{"compound": "CoNi₂Ga₃", "space_group": "P4/mmm, No. 123", "method": "r2SCAN", "unit cell volume (6 atoms) [Å³]": 70.72, "volume per atom [Å³]": 11.79}
{"compound": "MgZn₃Si₂S₈", "space_group": "R3̄m, No. 166", "method": "PET-OMat-S (machine-learned potential)", "unit cell volume (hexagonal axes) [Å³]": 775.9, "number of formula units Z": 3, "volume per atom [Å³]": 18.47}
{"compound": "tetragonal zirconium oxide", "method": "MS2", "unit cell volume [Å³]": 66.81, "number of atoms in the cell": 6}
{"compound": "LiMnRuBr₆", "space_group": "C2, No. 5", "method": "r2SCAN+U+rVV10", "unit cell volume (Z = 2) [Å³]": 456.3, "volume per atom [Å³]": 25.35}
{"compound": "mixed-valence perovskite CsAuBr₃", "method": "BEEF-vdW", "unit cell volume (Z = 4) [Å³]": 776.4}
{"compound": "cubic BaZrO3", "space_group": "Pm-3m", "method": "HSE06", "unit cell volume [Å³]": 73.75, "number of formula units Z": 1}
{"compound": "Ti8ON7", "space_group": "Fm-3m", "method": "r2SCAN", "unit cell volume (Z = 4) [Å³]": 610.6}
{"compound": "W₃Ag", "space_group": "Pm3̄m, No. 221", "method": "r2SCAN", "unit cell volume [Å³]": 63.54, "number of atoms in the cell": 4, "volume per atom [Å³]": 15.88}